crystal & symmetry & case & method & computed band gap in the photodiode [eV] \\
\hline
Cu$_2$Se (cuprous selenide) & Pca2$_1$, orthorhombic & wavelength: 980, thickness: 1500, diameter: 20, bias: 2, gap: HSE06, bands: hse06 & HSE06, with r2SCAN's spin-orbit correction & 0.85 \\
RaNiS$_2$ & Cmcm, orthorhombic & - & HSE06, with r2SCAN's spin-orbit correction & 1.73 \\
Mg$_3$SeS$_2$ & P-3m1, trigonal & wavelength: 213, thickness: 1200, diameter: 40, bias: 3, gap: HSE06, bands: semilocal & HSE06, with r2SCAN's spin-orbit correction & 2.81 \\
ordered Mg$_{0.5}$Hg$_{0.5}$O & R-3m, rhombohedral & - & HSE06, with r2SCAN's spin-orbit correction & 3.08 \\